DFT results

* TmMoO4Cl (space group C2/m), holes: HSE06 Seebeck coefficient at 900 K (doping 1e+18 per cm³) 764 μV/K, Seebeck coefficient at 900 K (doping 1e+19 per cm³) 565 μV/K, Seebeck coefficient at 900 K (doping 1e+20 per cm³) 366 μV/K, Seebeck coefficient at 900 K (doping 1e+21 per cm³) 159 μV/K
* Ba1 In2 S2 Se2 (space group Cccm): r2SCAN+rVV10 nearest neighbours (In–S) 2.45 Å, nearest neighbours (In–Se) 2.60 Å, nearest neighbours (Ba–S) 3.28 Å
* Ag1 Rb1 Se1 (space group P4/nmm): AM05 (remark: doubtful) hole mass (harmonic mean over directions) 0.742 m_e
* Al1 Cu4 Ni2 (space group R3m): r2SCAN (remark: doubtful) spin polarisation near the Fermi level -38.35 %
* Ag1 Lu1 S3 Sr1 (space group C2/m): r2SCAN formation energy -1.84 eV per atom
* Al2 Fe3 Y1 (space group P6/mmm): r2SCAN bulk modulus 109 GPa
* Cr3 Ir3 Rh2 (space group Immm): r2SCAN electrons per atom (filled shells, Cr 3d) 4.9, band centre from the Fermi level (filled shells, Cr 3d) -2.17 eV, electrons per atom (filled shells, Rh 4d) 8.2, band centre from the Fermi level (filled shells, Rh 4d) -3.13 eV, electrons per atom (filled shells, Ir 5d) 7.9, band centre from the Fermi level (filled shells, Ir 5d) -3.38 eV
* CaNi (space group P63/mmc): r2SCAN+rVV10 interband ε2 (3 eV) 8.8, interband ε2 (5 eV) 2.7
* α-quartz SiO2, C–K complex (C_Si–K_i): PBE0 (remark: the host may rearrange around C_Si–K_i(-1)) transition level above valence band (0/-1) 6.23 eV
* Ge1 Mn3 N1 (space group Pm-3m): r2SCAN colour CIELAB (L*) 77, colour CIELAB (a*) 1, colour CIELAB (b*) 4, colour CIELAB (C*) 4
* Ag2 Au4 Sr3 (space group C2/m): r2SCAN elastic constant (C11) 70.8 GPa, elastic constant (C12) 55.4 GPa, elastic constant (C13) 34.6 GPa, elastic constant (C22) 102 GPa, elastic constant (C23) 48.8 GPa, elastic constant (C33) 77.8 GPa
* Mn1 Ta2 V3 (space group R-3m): r2SCAN formation energy -0.19 eV per atom